DFT results

AgRh₅ [#65]; BEEF-vdW; volume of the unit cell (Z = 2) 179.0 Å³
C₅Ca₄FeMn₂ [#12]; HSE06 (remark: doubtful); volume of the unit cell (24 atoms) 425.0 Å³
Al3AsSb2 [I-4m2]; SCAN; volume of the unit cell 325.0 Å³; number of atoms in the cell 12
ScPd2Cu [P4/mmm]; r2SCAN; volume of the unit cell (4 atoms) 59.80 Å³; volume per atom 14.95 Å³
Li2Mg6HfW3O18 [P3]; r2SCAN+U; volume of the unit cell 317.1 Å³; number of atoms in the cell 30; volume per atom 10.57 Å³
Cu₆TaVZn₄ [#139]; r2SCAN; volume of the unit cell 307.8 Å³; number of atoms in the cell 24; volume per atom 12.82 Å³
Nb₂O₅Zr [#2]; r2SCAN+rVV10; volume of the unit cell (32 atoms) 404.2 Å³
Bi₄Ni₆O₁₉ [#197]; r2SCAN; volume of the unit cell (58 atoms) 619.4 Å³
ordered Ba₀.₅Sr₀.₅AlGeN₃ [#7]; HSE06; volume of the unit cell 320.9 Å³; number of atoms in the cell 24; volume per atom 13.37 Å³
F₆WZn [#148]; PET-OMat-S (machine-learned potential); volume of the unit cell (hexagonal axes) 356.7 Å³; number of formula units Z 3
Cl₆PdPt [#148]; PET-MAD-S 1.6 (machine-learned potential); volume of the unit cell (hexagonal axes) 511.3 Å³; number of formula units Z 3
Sb2C6AsF9 [P1]; r2SCAN+rVV10; volume of the unit cell 481.0 Å³; number of atoms in the cell 36; volume per atom 13.36 Å³
Ba₅Ni₆O₁₂ [#1]; r2SCAN+U; volume of the unit cell 377.2 Å³; number of formula units Z 1
FeGeSc₂Si [#12]; SevenNet-0 (machine-learned potential); volume of the unit cell 334.4 Å³; number of formula units Z 4
Cr₂MgO₁₀P₂ [#1]; r2SCAN+U; volume of the unit cell (Z = 1) 165.0 Å³
CoIKO₆ [#15]; r2SCAN+U; volume of the unit cell 519.5 Å³; number of atoms in the cell 36
HK₃Te [#221]; LDA; volume of the unit cell 138.2 Å³; number of formula units Z 1
CoIrRuW [#47]; HSE06; volume of the unit cell (4 atoms) 52.70 Å³; volume per atom 13.17 Å³
Al₄AuCu [#123]; r2SCAN; volume of the unit cell (Z = 1) 101.5 Å³
BaCaSeTe [#160]; HSE06; volume of the unit cell (hexagonal axes) 412.0 Å³; number of formula units Z 3
HoHg3 [P63/mmc]; r2SCAN; volume of the unit cell (8 atoms) 184.0 Å³
Au₂Pt [#12]; r2SCAN+SOC; volume of the unit cell 199.3 Å³; number of formula units Z 4; volume per atom 16.60 Å³
Cu₈Ru [#139]; r2SCAN; volume of the unit cell 211.7 Å³; number of formula units Z 2; volume per atom 11.76 Å³
Ba5Ca [P4/mmm]; rMS-RPBEl; volume of the unit cell (6 atoms) 386.5 Å³